Y₆Si₂SbTe₃ in C2/m / r2SCAN+rVV10 / daylight transmittance of a 10 nm film: 41 % / spectral width of the indefinite-permittivity range: 0.00 eV / mean imaginary dielectric constant ε₂ due to interband transitions at wavelengths of 800 to 2500 nm: 4.0
ordered ScHf₀.₅Zr₁.₅N₃ in C2/m / r²SCAN / daylight transmittance of a 10 nm film: 81 % / spectral width of the indefinite-permittivity range: 0.00 eV / mean imaginary dielectric constant ε₂ due to interband transitions at wavelengths of 800 to 2500 nm: 13
tin monophosphide (SnP) in I4mm / r²SCAN / daylight transmittance of a 10 nm film: 20 % / spectral width of the indefinite-permittivity range: 0.90 eV / mean imaginary dielectric constant ε₂ due to interband transitions at wavelengths of 800 to 2500 nm: 0.27
BaSrBiO₄ in I4mm / r²SCAN / daylight transmittance of a 10 nm film: 96 % / spectral width of the indefinite-permittivity range: 1.31 eV / mean imaginary dielectric constant ε₂ due to interband transitions at wavelengths of 800 to 2500 nm: 0.00